Simulation summary

TiZnBi in I4/mmm by PET-OMat-S (machine-learned potential) → cell volume V 252.9 Å³, number of formula units Z 4
TiV2Cr in Immm by r2SCAN → cell volume V 112.8 Å³, number of atoms in the cell 8
high-temperature V3O5 in C2/c by r2SCAN → cell volume V (32 atoms) 323.2 Å³
TiSnO4 in I41/amd by PET-MAD-S 1.6 (machine-learned potential) → cell volume V 289.6 Å³, number of formula units Z 4
BaCaLa2Au in P4/mmm by mBEEF → cell volume V 211.4 Å³, number of formula units Z 1
Y3InN4 in I4/mmm by r2SCAN → cell volume V 227.5 Å³, number of formula units Z 2
potassium tantalum oxide in R-3 by PW91 → cell volume V (hexagonal axes, Z = 6) 469.9 Å³
Sr3In2As4 in C2/m by PET-OMat-S (machine-learned potential) → cell volume V 561.1 Å³, number of formula units Z 2